Simulation summary

cubic Ti<sub>3</sub>W [Fm-3m, cubic], 300 K; r2SCAN meta-GGA; frequency at 50% cumulative lattice thermal conductivity 75 cm-1; frequency at 90% cumulative lattice thermal conductivity 171 cm-1
hexagonal C<sub>3</sub>CrMoW [P-6, hexagonal]; BLYP; DOS within ~0.2 eV of E<sub>F</sub> 0.241 states/eV per atom
monoclinic Au<sub>3</sub>PdZn<sub>2</sub> [C2/m, monoclinic]; r2SCAN meta-GGA; Im ε<sub>inter</sub> at ħω = 0.5 eV 86; Im ε<sub>inter</sub> at ħω = 0.75 eV 49; Im ε<sub>inter</sub> at ħω = 1 eV 23; Im ε<sub>inter</sub> at ħω = 1.25 eV 18; Im ε<sub>inter</sub> at ħω = 1.5 eV 14; Im ε<sub>inter</sub> at ħω = 2 eV 10
monoclinic C<sub>12</sub>H<sub>9</sub>ClN<sub>2</sub>O<sub>4</sub>S [Cc, monoclinic]; r2SCAN with spin–orbit coupling; E<sub>g</sub> (r2SCAN+SOC) 2.25 eV
monoclinic BiLuO<sub>3</sub> [C2/c, monoclinic], lead replacing bismuth, growth conditions giving the lowest defect formation energy; r2SCAN with HSE06 band edges; defect formation energy of the 0 charge state for E<sub>F</sub> at the valence band edge 1.12 eV; defect formation energy of the -1 charge state for E<sub>F</sub> at the valence band edge 2.33 eV
rhombohedral BiCoO [R-3m, rhombohedral]; r2SCAN meta-GGA; DOS within ~0.2 eV of E<sub>F</sub> 0.520 states/eV per atom; maximum local spin moment 2.509 μB
Sc6RuIn2 [P-62m]; r2SCAN meta-GGA; 400–700 nm absorption cross section per volume of a sphere in water in the small-particle limit 17 μm²/μm³; 700–1350 nm absorption cross section per volume of a sphere in water in the small-particle limit 7.0 μm²/μm³
Ba3Co2RuO9 [Cm]; r2SCAN+U; principal EFG component V<sub>zz</sub> at the Ru site -0.82 ×10²¹ V/m²; electric field gradient asymmetry η at the ruthenium nucleus 0.60; magnitude of e²qQ/h at the Ru site 9.09 MHz; highest Ru NQR frequency 2.57 MHz
orthorhombic GaIr<sub>2</sub>Zr<sub>2</sub> [Immm, orthorhombic]; r2SCAN meta-GGA; Drude plasma energy ħΩ_p 4.23 eV; rms band velocity at the Fermi level 4.12 ×10⁵ m/s; resistivity–mean free path product (ρλ) 12.5 ×10⁻¹⁶ Ω m²; lowest plasma frequency ω<sub>p</sub> 3.30 eV; maximum plasma energy ħω_p 5.04 eV; figure of merit ρλ along the optimal transport axis 9.65 ×10⁻¹⁶ Ω m²
triclinic As<sub>2</sub>CdGeK [P-1, triclinic]; r2SCAN+rVV10; m<sub>h</sub>* (11° from c*) 0.37 m₀; hole effective mass m<sub>h</sub>* at 3° from [010] 1.7 m₀; hole mass 2° off the bc-plane normal 36 m₀
Cs5H2F3 [C2/m]; r2SCAN+rVV10; enthalpy of formation -1.84 eV/atom
orthorhombic MgB<sub>4</sub>O<sub>7</sub> (magnesium tetraborate) [Cmcm, orthorhombic]; r2SCAN meta-GGA; rms vibrational amplitude of O in the a direction at 298 K 0.060 Å; √⟨u_b²⟩ of O at 298 K 0.060 Å; rms displacement of O along c at 298 K 0.058 Å